First-principles data

- K$_{3}$PmBi$_{2}$Se$_{6}$ (C2/m): r2SCAN+rVV10 density of states effective mass for electrons 0.93 mₑ, N$_{c}$ at 300 K 2.2e+19 cm⁻³, E$_{CB2}$ − E$_{CB1}$ 0.76 eV, effective hole mass 0.97 mₑ, m$_{dh}$* 5.6 mₑ, effective DOS N$_{v}$ (T = 300 K) 3.3e+20 cm⁻³
- SrMg2Ir4Si4 (I-42m): DFT-r2SCAN elastic constant C$_{11}$ 233 GPa, elastic constant C$_{12}$ 78.6 GPa, elastic constant C$_{13}$ 117 GPa, elastic constant C$_{33}$ 268 GPa, elastic constant C$_{44}$ 66.0 GPa, elastic constant C$_{66}$ 50.8 GPa
- YbZn$_{11}$ (I4$_{1}$/amd): DFT-r2SCAN elastic constant C$_{11}$ 166 GPa, elastic constant C$_{12}$ 49.4 GPa, elastic constant C$_{13}$ 50.0 GPa, elastic constant C$_{33}$ 174 GPa, elastic constant C$_{44}$ 56.5 GPa, elastic constant C$_{66}$ 41.7 GPa
- C$_{14}$H$_{14}$N$_{2}$O$_{4}$Zn (P-1): r2SCAN+rVV10 mean Bader atomic volume of nitrogen 13.0 Å³, mean Bader atomic volume of hydrogen 6.3 Å³, mean Bader atomic volume of zinc 9.5 Å³, mean Bader atomic volume of carbon 9.6 Å³, mean Bader atomic volume of oxygen 16.0 Å³
- BeZn$_{6}$S$_{7}$ (R3m): PET-OMat-S (machine-learned potential) formation energy -0.8 eV per atom
- FePt2 (Cmcm): DFT-r2SCAN unscreened Drude plasma frequency ħω_p 5.62 eV, lowest principal unscreened plasma frequency 4.52 eV, plasmonic figure of merit −ε′/ε″ at 633 nm 0.25, solar absorptance at zero transmittance 33 %, T$_{vis}$ of a 10 nm film 15 %, bandwidth of hyperbolic dispersion 0.00 eV
- C5H7NO5S (P21/c): r2SCAN+rVV10 formation energy -0.6 eV per atom
- VCo (Pm-3m): r2SCAN+DMFT at 600 K with a fixed double counting share of the density of states projected onto magnetic ions at the poorer gap edge in dynamical mean-field theory (0 if there is no gap or a wide band sets it) 0.00 %
- AuCu$_{3}$ (P6$_{3}$/mmc), Ni atom occupying a Cu lattice site, 1 in every 18 substituted: DFT-r2SCAN DOS near E$_{F}$ (about ±0.4 eV) 0.335 states/eV per atom
- C8H16CuIN2 (C2221): r2SCAN+rVV10 shifted to the HSE06 gap threshold energy for direct absorption of 1 per micrometer 4.64 eV, calculated absorption threshold measured from the band-gap energy 0.34 eV, threshold energy for direct absorption of 10 per micrometer 5.66 eV, absorption coefficient at 589 nm from direct transitions 0.00 per μm, ideal PCE at 0.5 μm absorber thickness (direct transitions only) 0.0 %
- Cu$_{2}$CdSiSe$_{2}$S$_{2}$ (C2): DFT-r2SCAN shear modulus 29 GPa, Young's modulus of elasticity 76 GPa
- Rb$_{2}$MgH$_{4}$ (Pnma): DFT-r2SCAN elastic constant C$_{44}$ 2.7 GPa, elastic constant C$_{55}$ 9.5 GPa, elastic constant C$_{66}$ 9.0 GPa